compound & symmetry & theory & result \\
\hline
Y2Cu2O5 & Pna21 & DFT (r2SCAN) & rms displacement along one axis at 0 K (Y) 0.036 Å; rms displacement along one axis at 0 K (Cu) 0.041 Å; rms displacement along one axis at 0 K (O) 0.055 Å \\
CoZrAs & F-43m & DFT (r2SCAN) & rms displacement along one axis at 0 K (Zr) 0.033 Å; rms displacement along one axis at 0 K (Co) 0.038 Å; rms displacement along one axis at 0 K (As) 0.036 Å \\
Mn3Rb2S4 & Ibam & r2SCAN+rVV10 & rms displacement along one axis at 0 K (Rb) 0.053 Å; rms displacement along one axis at 0 K (Mn) 0.049 Å; rms displacement along one axis at 0 K (S) 0.055 Å \\
skutterudite Fe4CeP12 & - & DFT (r2SCAN) & rms displacement along one axis at 0 K (Ce) 0.035 Å; rms displacement along one axis at 0 K (Fe) 0.033 Å; rms displacement along one axis at 0 K (P) 0.042 Å \\
P-gold(I) bromide & - & r2SCAN+rVV10 & rms displacement along one axis at 0 K (Au) 0.042 Å; rms displacement along one axis at 0 K (Br) 0.052 Å \\
Ba2ZnSbAs & P21/m & r2SCAN+rVV10 & rms displacement along one axis at 0 K (Ba) 0.043 Å; rms displacement along one axis at 0 K (Zn) 0.050 Å; rms displacement along one axis at 0 K (Sb) 0.043 Å; rms displacement along one axis at 0 K (As) 0.046 Å \\
Zn3HgO4 & Pmn2_1 & DFT (r2SCAN) & rms displacement along one axis at 0 K (Hg) 0.040 Å; rms displacement along one axis at 0 K (Zn) 0.044 Å; rms displacement along one axis at 0 K (O) 0.056 Å \\
Mg2CaS3 & P-3m1 & DFT (r2SCAN) & rms displacement along one axis at 0 K (Ca) 0.049 Å; rms displacement along one axis at 0 K (Mg) 0.060 Å; rms displacement along one axis at 0 K (S) 0.051 Å \\